{"compound": "Ni2PtP", "space_group": "Cmcm", "method": "r2SCAN", "colour parameter L*": 76, "CIE 1976 a* coordinate": 3, "b* value": 6, "C*ab": 7}
{"compound": "Ba3PdAu", "space_group": "Amm2", "method": "r2SCAN", "5p orbital population per Ba atom (occupied states)": 6.0, "barium 5p band centre (filled states only, Fermi level at zero) [eV]": -14.32, "4d orbital population per Pd atom (occupied states)": 9.7, "palladium 4d band centre (filled states only, Fermi level at zero) [eV]": -2.92, "5d orbital population per Au atom (occupied states)": 9.9, "gold 5d band centre (filled states only, Fermi level at zero) [eV]": -4.48}
{"compound": "PtSi3As2", "space_group": "P1", "method": "r2SCAN", "E_hull [meV atom⁻¹]": 0.0, "cohesive energy [eV atom⁻¹]": 4.57, "D_calc [g/cm^3]": 6.39, "E_form (SOC) [eV atom⁻¹]": -0.326}
{"compound": "monolayer HfSe2 on In(001)", "method": "r²SCAN+rVV10", "ideal work of separation (unrelaxed) [J m-2]": 0.441, "interfacial spacing [angstrom]": 3.124, "contact work function [eV]": 4.013, "ΔE_vac on adding the sheet [eV]": 0.884}
{"compound": "Ag2IrF6", "space_group": "P42/mnm", "method": "r2SCAN", "minimum Ir–F interatomic distance [angstrom]": 1.93, "minimum Ag–F interatomic distance [angstrom]": 2.36}
{"compound": "BaFeCd2H8", "space_group": "P-3m1", "method": "r2SCAN", "principal EFG component Vzz at the Ba site [×10²¹ V/m²]": -9.24, "asymmetry parameter of the electric field gradient at Ba": 0.00, "Ba quadrupolar coupling magnitude [MHz]": 52.7, "highest Ba NQR frequency [MHz]": 26.4, "principal EFG component Vzz at the Fe site [×10²¹ V/m²]": -1.62, "asymmetry parameter of the electric field gradient at Fe": 0.00}
{"compound": "MgZn2N2", "space_group": "P-3m1", "method": "r2SCAN", "electron Fröhlich coupling constant": 0.515, "binding energy of the electron polaron [meV]": 31, "polaron effective mass m*p (electron) [mₑ]": 0.12, "polaron binding energy Ep (holes) [meV]": 90, "effective longitudinal optical phonon frequency [meV]": 60}
{"compound": "CsCl-type CuBe", "method": "r2SCAN", "critical temperature Tc (Coulomb pseudopotential μ* = 0.10) [K]": 0.27, "critical temperature Tc (Coulomb pseudopotential μ* = 0.16) [K]": 0.00}
{"compound": "La5BiSe4", "space_group": "Immm", "method": "r²SCAN+rVV10", "unscreened plasma energy of the conduction electrons [eV]": 4.20, "lowest principal unscreened plasma frequency [eV]": 3.38, "energy of the lowest-lying plasmon [eV]": 11.02, "opaque-surface solar absorptance α_sol [%]": 54, "visible light transmittance of a 10 nm film [%]": 62, "bandwidth of hyperbolic dispersion [eV]": 0.00}
{"compound": "C10H12F2O2S", "space_group": "P21", "method": "r²SCAN+rVV10", "electron DOS effective mass [mₑ]": 3.4, "effective density of states in the conduction band at room temperature [cm⁻³]": 1.6e+20, "splitting between the lowest and second-lowest conduction bands [eV]": 0.00, "hole effective mass mh* [mₑ]": 5.6, "hole DOS effective mass [mₑ]": 4.5, "valence-band effective DOS at room temperature [cm⁻³]": 2.4e+20}
{"compound": "Sr2ZnSbAs", "space_group": "P21/m", "method": "r²SCAN+rVV10", "E_f [eV atom⁻¹]": -1.05}
{"compound": "MgAu2F12", "space_group": "C2/c", "method": "r²SCAN shifted to the HSE06 gap", "long-wavelength refractive index": 1.76, "high-frequency dielectric constant ε∞": 3.10, "refractive index at a wavelength of 589 nm": 1.80, "birefringence in the long-wavelength limit": 0.010, "Δn(589 nm)": 0.009, "constringence": 25}
{"compound": "InAlP (In content 6.25%)–gallium arsenide heterointerface, coherently strained to (110)-oriented GaAs", "method": "HSE06 + SOC", "CBO (second layer − the first layer) [eV]": 0.126, "VBO (first layer − the second layer) [eV]": -0.888, "calculated energy gap of the first layer [eV]": 2.067, "calculated energy gap of the second layer [eV]": 1.304}
{"compound": "CrAu3", "space_group": "Pm-3m", "method": "HSE06", "remark": "doubtful: it includes the strain energy of another functional's geometry", "E_f [eV atom⁻¹]": -0.11}
{"compound": "tellurium(IV) oxide", "space_group": "C2", "method": "r2SCAN", "maximum phonon frequency [1/cm]": 790, "highest zone-centre LO frequency [1/cm]": 790, "average phonon frequency [1/cm]": 334, "Debye temperature θD from the average phonon frequency [K]": 640, "largest phonon DOS gap [1/cm]": 62, "ZPE [meV atom⁻¹]": 62.1, "experiment": "TeO2 (tetragonal, P41212): Debye temperature 232 K (single crystal, calorimetric, low-temperature limit, from heat capacity at 0.06-0.28 K, relaxation calorimetry)"}
{"compound": "NiTcBr6", "space_group": "P-31m", "method": "r²SCAN+U+rVV10", "VB1–VB2 splitting in the spin channel of the VBM [eV]": 0.00}
{"compound": "Ti5WGe2Si2", "space_group": "Cmmm", "system": "(100) facet, 3.5-Å-thick slab", "method": "rev-vdW-DF2", "remark": "doubtful: it includes the strain energy of another functional's geometry", "E_surf [J m-2]": 1.94}
{"compound": "Y12Co6Sb", "space_group": "Im-3", "method": "r2SCAN", "spontaneous magnetization [T]": 0.028, "spin polarisation at the Fermi level [%]": 62}
{"compound": "LaAl3(BO3)4", "space_group": "R32", "method": "r2SCAN", "max. longitudinal piezo coefficient e [C m⁻²]": 0.96, "max. longitudinal piezo coefficient d [pC/N]": 5.9, "maximum shear piezoelectric response d_shear [pC/N]": 12.8, "absolute value of the hydrostatic piezoelectric charge coefficient [pC/N]": 0.0, "piezoelectric voltage constant g33 maximized over crystal orientation [mV m/N]": 57.2, "largest electromechanical coupling k_t² [%]": 2.6}
{"compound": "tetragonal rutile tin(IV) oxide", "system": "Ga_Sn-In_Sn associate", "method": "HSE06", "total magnetisation (charge state -1) [Bohr magnetons]": 1, "total magnetisation (charge state -2) [Bohr magnetons]": 0}
{"compound": "AgSnBi", "space_group": "F-43m", "system": "Hg_Ag, on 1 of 8 sublattice sites", "method": "HSE06", "electronic DOS in a window of about ±0.4 eV centered on the Fermi energy [states/eV per atom]": 0.315}
{"compound": "LaY2AlO6", "space_group": "Cmc21", "method": "r2SCAN", "D_calc [g/cm^3]": 5.28, "formation energy ΔEcp relative to the most competing phases [meV atom⁻¹]": 52, "cohesive energy [eV atom⁻¹]": 6.97}
{"compound": "rock-salt lithium iodide (100) with a cubic LaPd3 (100) overlayer", "method": "r²SCAN+rVV10", "smallest cross-interface atomic separation [angstrom]": 2.85, "potential step due to the interface dipole [eV]": 0.81}
{"compound": "NiCrO3", "space_group": "P-1", "method": "r²SCAN+U", "E_hull [meV atom⁻¹]": 41, "D_calc [g/cm^3]": 5.50}
{"compound": "Ti2CrRh", "space_group": "P4/mmm", "system": "(110) facet, 8.5-Å-thick slab", "method": "r2SCAN", "net magnetization [μB/atom]": 0.52}
{"compound": "Cs2RbPa3S8", "space_group": "P1", "method": "r²SCAN+rVV10", "net magnetization [μB/atom]": 0.14}
{"compound": "LaZnAsSe", "space_group": "R-3m", "method": "r²SCAN+rVV10", "conduction-band effective mass [mₑ]": 0.16}
{"compound": "HfAl7", "space_group": "Fm-3m", "method": "HSE06", "lowest ω_opt(Γ) (< 0 if imaginary) [1/cm]": 78.92}
{"compound": "NaAlSi3O8", "space_group": "P-1", "method": "r²SCAN + SOC", "VB spin splitting [meV]": 0.00, "valence-band spin-splitting strength αv [eV Å]": 0.00, "CB spin splitting [meV]": 0.00, "conduction-band spin-splitting coefficient α [eV Å]": 0.00}
{"compound": "Bi3SeS3", "space_group": "P21/m", "method": "HSE06 + SOC", "undoped thermopower at room temperature with ∇T along the direction of best electrical conduction [uV/K]": -1, "undoped thermopower at 600 K with ∇T along the direction of best electrical conduction [uV/K]": -2, "undoped thermopower at 900 K with ∇T along the direction of best electrical conduction [uV/K]": -6, "S (undoped, second-best conducting axis, 300 K) [uV/K]": -2, "S (undoped, second-best conducting axis, 600 K) [uV/K]": -6, "S (undoped, second-best conducting axis, 900 K) [uV/K]": -10}
{"compound": "PbCuAsO4", "space_group": "P-1", "system": "at T = 300 K", "method": "r2SCAN", "frequency below which phonons contribute 50% of κL in 100 nm grains [1/cm]": 37, "frequency below which phonons contribute 90% of κL in 100 nm grains [1/cm]": 217}
{"compound": "TaW2Si6", "space_group": "C222", "method": "r2SCAN", "bulk modulus K [GPa]": 223}